DFT results

Formula & Space group & Theory & Remark & Result \\
\hline
Zr$_3$SnS$_4$Se$_4$ & P3m1, trigonal & GFN1-xTB (tight binding) & doubtful: it relaxed to a cell whose proportions differ from the given one's by over 8% & volume of the conventional unit cell 260.5 Å³; number of formula units Z 1 \\
HfBi$_2$CaO$_6$ & R3, rhombohedral & DFT-PBEsol & - & volume of the conventional unit cell (hexagonal axes, Z = 3) 440.5 Å³ \\
ordered Si$_{0.5}$Ge$_{0.5}$ & Amm2, orthorhombic & DFT (LDA) & - & volume of the conventional unit cell 329.7 Å³; number of atoms in the cell 16 \\
PdCuLiI$_6$ & R3, rhombohedral & r²SCAN+rVV10 & - & volume of the conventional unit cell (hexagonal axes) 835.6 Å³; number of formula units Z 3 \\